First-principles data

Formula, Space group, System, Method, Remark, Result
orthorhombic HfMnB4 (hafnium manganese boride), Cmmm, -, r²SCAN, -, density of states at the Fermi energy including spin-orbit interaction 0.24 per eV per atom; cohesive energy Ec including the spin-orbit interaction 6.34 eV atom⁻¹
tetragonal BaLa2O2 (barium lanthanum oxide), I4/mmm, -, r2SCAN+rVV10, -, density of states at the Fermi level 0.51 per eV per atom
monoclinic C15H14O7, P2_1, -, r2SCAN+SOC, -, spin-orbit-induced spin splitting in the valence band 0.00 meV; conduction-band spin splitting 0.00 meV
tetragonal intermetallic SrFeSn3, I4mm, -, r2SCAN+SOC, -, MCA constant -0.92 MJ/m³; E_MCA -0.74 meV per magnetic atom; μ₀M_spin 0.18 T
Ti5FeZn4, P4/mmm, -, r²SCAN, -, G-modulus 53.6 GPa; modulus of elasticity in tension 140 GPa; Poisson's ratio (μ) 0.31; crystal density 6.15 g/cc; bulk modulus 120 GPa; universal elastic anisotropy index 3.9
orthorhombic intermetallic HoPtAl2, Cmcm, -, r²SCAN, -, G-modulus 63 GPa; modulus of elasticity in tension 158 GPa
Na3Ca3InP4, P63mc, -, r2SCAN shifted to the HSE06 gap, -, "zero-frequency electronic refractive index 2.61; clamped-ion dielectric permittivity ε(∞) 6.83; refractive index at a wavelength of 589 nm 2.94; birefringence Δn at long wavelengths 0.037; birefringence at 589 nm 0.058; E_onset (direct absorption, α = 1/μm) 1.92 eV"
interface of Na0.5Ag0.5Ta0.5Sb0.5O3 with KTaO3 grown on SrTiO3(001), -, -, a dielectric-dependent hybrid+SOC, this method failed a lab check: barrier for electrons, band offset CBM(second layer) − CBM(first layer) -0.789 eV
tetragonal Cd4MnTe5 (cadmium manganese telluride), I-4, -, r2SCAN+rVV10, -, energy above the convex hull 7 meV/atom; cohesive energy (E_coh) 2.65 eV atom⁻¹; crystal density 5.60 g/cc; ΔHf (incl. SOC) -0.511 eV atom⁻¹
hexagonal MnCoAs (manganese cobalt arsenide), P-62m, -, r²SCAN, -, ⟨ε2^inter⟩ (800–2500 nm) 27
monoclinic K3AcPu2Te6 (potassium actinium plutonium telluride), C2/m, -, r2SCAN+rVV10, -, EFG tensor eigenvalue Vzz for Ac 7.36 ×10²¹ V/m²; EFG asymmetry (Ac) 0.04
monoclinic Bi3Se4Br, C2/m, at 600 K, r2SCAN+rVV10, -, "grain-interior phonon thermal conductivity parallel to a at 100 nm grain size 0.29 W/(m·K); single-grain lattice thermal conductivity κl (b axis, 100 nm grain) 0.69 W/(m·K); lattice thermal conductivity κL of an individual 100 nm crystallite along the c axis 0.35 W/(m·K)"